| crystal | space group | theory | result |
|---|---|---|---|
| Zn$_2$VO$_4$ | Imma, orthorhombic | r2SCAN+U | rms displacement at 298 K (O, a) 0.075 Å; rms displacement at 298 K (O, b) 0.077 Å; rms displacement at 298 K (O, c) 0.075 Å |
| Mg$_2$ZnSb$_2$ | Ibam, orthorhombic | r²SCAN | rms displacement at 298 K (Mg, a) 0.141 Å; rms displacement at 298 K (Mg, b) 0.143 Å; rms displacement at 298 K (Mg, c) 0.148 Å; rms displacement at 298 K (Zn, a) 0.126 Å; rms displacement at 298 K (Zn, b) 0.147 Å; rms displacement at 298 K (Zn, c) 0.152 Å |
| KBePO$_4$ | Pna2$_1$, orthorhombic | r²SCAN | rms displacement at 298 K (P, a) 0.075 Å; rms displacement at 298 K (P, b) 0.071 Å; rms displacement at 298 K (P, c) 0.069 Å; rms displacement at 298 K (O, a) 0.111 Å; rms displacement at 298 K (O, b) 0.112 Å; rms displacement at 298 K (O, c) 0.092 Å |
| Ca$_2$TeO$_5$ | C2/c, monoclinic | r²SCAN | rms displacement at 298 K (Ca, a) 0.079 Å; rms displacement at 298 K (Ca, b) 0.081 Å; rms displacement at 298 K (Ca, c) 0.079 Å; rms displacement at 298 K (Te, a) 0.059 Å; rms displacement at 298 K (Te, b) 0.058 Å; rms displacement at 298 K (Te, c) 0.058 Å |
| ZrS$_2$ | R-3m, rhombohedral | r2SCAN+rVV10 | rms displacement at 298 K (Zr, c) 0.153 Å; rms displacement at 298 K (Zr, perpendicular to c) 0.082 Å; rms displacement at 298 K (S, c) 0.115 Å; rms displacement at 298 K (S, perpendicular to c) 0.096 Å |
| K$_5$La$_4$Si$_4$O$_{16}$F | I-4, tetragonal | r²SCAN | rms displacement at 298 K (K, c) 0.106 Å; rms displacement at 298 K (K, perpendicular to c) 0.102 Å; rms displacement at 298 K (La, c) 0.082 Å; rms displacement at 298 K (La, perpendicular to c) 0.072 Å; rms displacement at 298 K (Si, c) 0.067 Å; rms displacement at 298 K (Si, perpendicular to c) 0.073 Å |
| ordered Ge$_{0.5}$Si$_{0.5}$ | P-3m1, trigonal | r²SCAN | rms displacement at 298 K (Ge, c) 0.076 Å; rms displacement at 298 K (Ge, perpendicular to c) 0.083 Å; rms displacement at 298 K (Si, c) 0.078 Å; rms displacement at 298 K (Si, perpendicular to c) 0.079 Å |
| La$_2$Cu$_2$O$_5$ | C2/m, monoclinic | r²SCAN | rms displacement at 298 K (La, a) 0.072 Å; rms displacement at 298 K (La, b) 0.067 Å; rms displacement at 298 K (La, c) 0.077 Å; rms displacement at 298 K (Cu, a) 0.071 Å; rms displacement at 298 K (Cu, b) 0.069 Å; rms displacement at 298 K (Cu, c) 0.072 Å |